Calculated properties

Crystal & Space group & Case & measured & Method & Remark & Result \\
\hline
Cu4TiSe4 & I-42m & - & - & r2SCAN shifted to the HSE06 gap & - & refractive index at 589 nm (across c) 3.60; refractive index at 589 nm (along c) 3.69 \\
Fd-3m Si(110)/Pnma GdGaO3(001) interface & - & - & - & r2SCAN+rVV10 with HSE06 band edges & 4f levels left out & valence offset (film less substrate) 2.65 eV; conduction offset (film less substrate) -2.06 eV \\
P-3m1 ZrSe2(0001)/I-42d CuPN2(110) interface & - & - & - & r2SCAN+rVV10 with HSE06 band edges & - & valence offset (film less substrate) 0.673 eV; conduction offset (film less substrate) -1.77 eV \\
SrSiO3 & Pm-3m & - & SrSiO3 (C2/c): formation enthalpy -1633.9 kJ/mol, or -3.3868 eV/atom (298 K) & PBEsol & - & formation energy -2.9 eV per atom \\
Ba3(VO)2(PO4)4 & P-1 & at 300 K & - & r2SCAN & - & frequency below which heat is carried in 100 nm grains (50%) 74 cm-1; frequency below which heat is carried in 100 nm grains (90%) 427 cm-1 \\
cubic MoLiCsO4 & - & - & - & r2SCAN & - & bulk over shear modulus 2.67; longitudinal sound speed 4.05 km/s; transverse sound speed 2.02 km/s; mean sound speed 2.27 km/s; Debye temperature 244 K; minimum lattice thermal conductivity 0.59 W/(m K) \\
κ-CoW4Hf9 & - & - & - & r2SCAN & - & field gradient Vzz (Co) 9.59 ×10²¹ V/m²; field gradient's asymmetry (Co) 0.00; quadrupole coupling size (Co) 97.4 MHz; highest NQR line (Co) 20.9 MHz \\
Zn8Co4Ca & I4/mmm & - & - & r2SCAN & - & quadrupole coupling size (Co) 22.2 MHz; highest NQR line (Co) 4.25 MHz \\
RbFr2SiF7 & Cmmm & - & - & r2SCAN & - & electrons per atom (filled shells, Rb 4p) 6.0; band centre from the valence band top (filled shells, Rb 4p) -8.62 eV; electrons per atom (filled shells, Si 3p) 0.6; band centre from the valence band top (filled shells, Si 3p) -5.55 eV; electrons per atom (filled shells, F 2p) 5.7; band centre from the valence band top (filled shells, F 2p) -3.07 eV \\
Rb2HgGeBr6 & R-3 & - & - & r2SCAN+rVV10 shifted to the HSE06 gap & - & computed onset above band gap 0.94 eV; onset of direct absorption at 10 per μm 1.93 eV; direct absorption at 589 nm 50 per μm; efficiency of an ideal solar cell 0.5 μm thick by direct absorption 10.0 % \\
CsAuPSeS2 & C2/m & at 300 K & - & r2SCAN+rVV10 & - & frequency below which heat is carried (50%) 24 cm-1; frequency below which heat is carried (90%) 66 cm-1 \\
Mg2Ba2P3 & C2/m & free holes & - & r2SCAN+SOC & The undoped crystal's own electrons and holes change the coefficient by 10 μV/K or more up to 10¹⁸ per cm³ at 600 K and up to 10¹⁹ at 900 K, and the second set's often at heavier doping and lower temperature too. Those values, of which some even have their sign reversed, hang on the gap, and on giving electrons and holes the same relaxation time. r2SCAN usually makes a gap too narrow. HSE06 gives these bands a gap of 0.94 eV & highest power factor over relaxation time (300 K) 6.5 ×10¹⁰ W/(m K² s); highest power factor over relaxation time (600 K) 11 ×10¹⁰ W/(m K² s); highest power factor over relaxation time (900 K) 12 ×10¹⁰ W/(m K² s) \\
BiSc5Se4 & Immm & -1% biaxial strain in the (001) plane & - & PBEsol & - & volume 21 Å³ per atom \\
KSb & P21/c & O on Sb's site, site 4e at 0.32 0.6 0.29, in the growth that favours it most & - & r2SCAN+rVV10 with HSE06 band edges & - & formation energy with Fermi level at valence band top (charge +1) 1.44 eV; formation energy with Fermi level at valence band top (charge 0) 1.78 eV; formation energy with Fermi level at valence band top (charge -1) 2.36 eV \\
Zn2Zr3Y2(10-11) surface & R3m & terminated by a half-occupied layer of Zr over Y & - & r2SCAN & - & work function 3.1 eV \\
CaMnTeO6 & P312 & at 600 K & - & r2SCAN+U & - & lattice thermal conductivity within one 100 nm grain (a) 6.0 W/(m K); lattice thermal conductivity within one 100 nm grain (b) 6.0 W/(m K); lattice thermal conductivity within one 100 nm grain (c) 2.3 W/(m K) \\
LaIrSi & P213 & dilute B solute on Si's site & - & r2SCAN & with a chemical potential of -1.7 eV for the replaced atom & heat of solution from its element -0.35 eV \\
C8H6N4O2 & P21/c & - & - & r2SCAN+rVV10 & - & mean electron effective mass 7.10 electron masses \\
Ga & Cmce & spin-orbit: if heavy & - & r2SCAN & - & phonon-limited resistivity at 300 K along the best direction 7.18 μΩ cm; ratio of the highest to the lowest resistivity by direction 7.23; phonon-limited resistivity at 77 K by Ziman's formula in r2SCAN, with any correction for spin-orbit coupling 2.57 μΩ cm; rise of the phonon-limited resistivity with temperature at 300 K in r2SCAN, with any correction for spin-orbit coupling 0.352 % per K; Drude lifetime of the electrons at 300 K in r2SCAN, with any correction for spin-orbit coupling 10.9 fs; plasma energy in r2SCAN, with any correction for spin-orbit coupling 5.67 eV \\
SrSe2F10 & C2/c & - & - & r2SCAN+rVV10 and r2SCAN & - & electron Frohlich coupling 7.18; hole Frohlich coupling 10.1; mean longitudinal polar phonon 48 meV \\
RhNi2Si2 & C2/m & - & - & r2SCAN & - & interband ε2 (3 eV) 12; interband ε2 (5 eV) 9.4 \\
C12H10Cl2N2O4Pd & P-1 & - & - & r2SCAN+rVV10 & - & electrons per atom (filled shells, N 2p) 3.1; band centre from the valence band top (filled shells, N 2p) -5.57 eV; electrons per atom (filled shells, H 1s) 0.6; band centre from the valence band top (filled shells, H 1s) -6.79 eV; electrons per atom (filled shells, Pd 4d) 8.7; band centre from the valence band top (filled shells, Pd 4d) -1.97 eV \\
InK3Sb2 & Ibam & - & - & r2SCAN+rVV10 & - & energy above hull 0.0 meV/atom; cohesive energy 2.40 eV/atom; density 3.39 g/cm³; formation energy with spin-orbit coupling -0.566 eV/atom \\
Ga2Fe3Mn & C2/c & - & - & r2SCAN & - & density 7.97 g/cm³; energy above competing phases 76 meV/atom; cohesive energy 3.90 eV/atom; states at Fermi level 0.38 per eV per atom \\
P63/m Ti3Se4(10-10)/Fm-3m NaBr(110) junction, coincidence cell 2 & - & - & - & r2SCAN+rVV10 & - & shortest distance across 2.56 Å; interface dipole 0.989 eV \\
PbZr2N & P63/mmc & - & - & r2SCAN+rVV10 & - & density 9.46 g/cm³; energy above competing phases 44 meV/atom; cohesive energy 6.12 eV/atom; states at Fermi level 0.44 per eV per atom \\
Ca2Se3O8 & P-1 & sulfur dopant on an oxygen site, site 2i at 0.25 0.07 0.96 & - & r2SCAN with HSE06 band edges & further charges may be stable & transition level above valence band (+4/+2) 1.05 eV; transition level below conduction band (+4/+2) 3.87 eV; transition level above valence band (+2/0) 1.41 eV; transition level below conduction band (+2/0) 3.51 eV \\
SrAu9Al2 & I41/amd & - & - & r2SCAN & - & computed band gap with spin-orbit coupling 0.00 eV \\
Y2Ir2O7 & Fd-3m & Y 3d core level, reference: yttrium, in space group 194 & - & r2SCAN & - & binding energy from the Fermi level 156.40 eV; binding energy shift 0.60 eV; initial state part of the shift -1.14 eV; screening part of the shift 1.74 eV \\
NbBaSbO6 & P-31c & nitrogen dopant on an oxygen site & - & DD-RSH-CAM & - & transition level below conduction band (+3/+2) 4.91 eV; transition level above valence band (0/-1) 3.41 eV; transition level below conduction band (0/-1) 2.53 eV \\
InFeBa2O5 & Imma & - & - & r2SCAN+U & - & electron mass (along a) 0.39 m_e; electron mass (along c) 0.42 m_e; electron mass (along b) 0.63 m_e \\
Ni5HgBr12 & C2/m & - & - & r2SCAN+U+rVV10 & - & net magnetic moment 0.1 μB per atom \\